Calculated properties

1. t-zirconium dioxide: a symmetry test for piezoelectricity abs(d33) 0.0 pC/N, largest squared coupling factor of the longitudinal thickness mode 0.0 %, maximum longitudinal piezoelectric strain coefficient 0.0 pC/N, maximum longitudinal piezoelectric constant e33 0.00 C/m², largest thin-film transverse piezoelectric coefficient e31,f 0.00 C/m², highest longitudinal piezoelectric g constant 0 mV m/N
2. ZnGa2ZrN4 (space group R3m): PBEsol, for one domain at 0 K abs(d33) 1.4 pC/N
3. strontium bismuth vanadium oxide (Sr2BiVO6) (space group Cmc21): r²SCAN, for one domain at 0 K abs(d33) 0.1 pC/N
4. CuScSe2 (space group P3m1): PBEsol, for one domain at 0 K abs(d33) 1.3 pC/N
5. Na4Li3Mo3O12Cl (space group P-43n): r²SCAN, for one domain at 0 K abs(d33) 0.0 pC/N
6. potassium indium fluoride (K3InF6) (space group R-3): a symmetry test for piezoelectricity abs(d33) 0.0 pC/N, maximum thickness-extensional electromechanical coupling coefficient k_t² 0.0 %, largest longitudinal piezoelectric strain constant d33* 0.0 pC/N, highest effective piezoelectric constant e33 along any direction 0.00 C/m², largest longitudinal piezoelectric voltage constant (g33,max) 0 mV m/N, hydrostatic charge constant (dh) 0.0 pC/N
7. (H3O)LiSO4 (space group R3): PBEsol, for one domain at 0 K abs(d33) 5.4 pC/N
8. strontium bromide iodide (space group Pnma): a symmetry test for piezoelectricity abs(d33) 0.0 pC/N, largest squared coupling factor of the longitudinal thickness mode 0.0 %, maximum longitudinal piezoelectric strain coefficient 0.0 pC/N, maximum longitudinal piezoelectric constant e33 0.00 C/m², largest thin-film transverse piezoelectric coefficient e31,f 0.00 C/m², highest longitudinal piezoelectric g constant 0 mV m/N